- double perovskite Sr2NiTeO6 [C2/m, #12]: r2SCAN+U total spin moment 0.00 μB per formula unit
- KSc12Hf6C8N7Cl6 [P31m, #157]: DFT (r2SCAN) net magnetic moment 0.00 μB per formula unit
- Y8P3I8 [R-3m, #166]: DFT (PBE) total spin moment per formula unit 0.00 μB
- Ba3Gd4O9 [R3, #146]: DFT (PBE) net magnetic moment 0.00 μB per formula unit
- ZrI2Cl2 [Cmmm, #65]: DFT (PBE) net moment per formula unit 0.00 μB
- YFe2B2 [I4/mmm, #139]: DFT (PBEsol) total magnetic moment per formula unit 0.00 μB
- Mg4CdTe5 [R3m]: DFT (r2SCAN) net moment m per formula unit 0.00 μ_B
- cubic NdNiO3: DFT (PBE) (remark: doubtful; another spin order may be lower) magnetic moment per formula unit 2.86 μB
- Cr3ReB4 [Imm2, #44]: DFT (PBE) magnetic moment per formula unit 0.00 μB
- MgAl2S4 [Cmcm]: DFT (r2SCAN) magnetic moment per formula unit 0.00 μB
- ZrBr4 [P2/c, #13]: r2SCAN+rVV10 net moment m per formula unit 0.00 μ_B
- BaSrCa2 [P4mm]: DFT (r2SCAN) magnetic moment per formula unit 0.00 μB
- MnCoAl2 [P4/mmm, #123]: DFT (LDA) total magnetic moment per formula unit 1.56 μB
- NaLa2RuO6 [C2/m, #12]: HSEsol (remark: not the ground state) net magnetic moment 3.0 μB per formula unit
- GeSeS [P42/nmc, #137]: r2SCAN+D4 magnetic moment per formula unit 0.00 μB
- CuCo2IO6 [R3]: DFT (PBEsol) (remark: another spin order may be lower) net magnetic moment 3.87 μB per formula unit
- MgTi3O4 [P-1, #2]: r2SCAN+U net moment 0.00 μB/formula unit
- Li2Mn(CO3)(PO4) [P21/m, #11]: r2SCAN+U total spin moment 4.00 μB per formula unit
- HfZrMo2O8 [Pmmm, #47]: DFT (PBEsol) (remark: another spin order may be lower) magnetic moment 4.00 μB/formula unit
- KAuCd2 [R3m, #160]: DFT (r2SCAN) magnetic moment per formula unit 0.00 μB
- Cr(NH3)3Br3 [P-1, #2]: r2SCAN+U+rVV10 net moment per formula unit 3.00 μB
- HfCo2Sn [P42/mmc, #131]: DFT (r2SCAN) (remark: doubtful; another spin order may be lower) net moment m per formula unit 2.0 μ_B
- BaMnNiAs2 [P4/nmm, #129]: DFT (r2SCAN) total magnetic moment 0.00 μB/formula unit
- CsTi3Bi5 [P6/mmm]: vdW-DF3-opt2 magnetic moment 0.00 μB per formula unit
- Co4Cu3Al [Cm, #8]: LDA (VWN) (remark: another spin order may be lower) net moment 4.77 μB/formula unit
- Mn2VSi [Fm-3m, #225]: DFT (r2SCAN) magnetic moment 1.0 μB per formula unit
- CoRuS4 [P21/c, #14]: DFT (r2SCAN) net moment per formula unit 1.00 μB
- CuBeTe2 [P-4m2, #115]: optB86b-vdW magnetic moment 0.00 μB/formula unit
- Sc2ZrCo2 [P4/mbm]: DFT (r2SCAN) net magnetic moment 0.00 μB per formula unit
- LuRhO3 [Pnma]: hybrid DFT (HSE06) magnetic moment 0.00 μB/formula unit
- KCu4Se2 [R-3m, #166]: DFT (r2SCAN) magnetic moment per formula unit 0.00 μB
- KAlO2 [Fd-3m]: DFT (r2SCAN) magnetic moment 0.00 μB per formula unit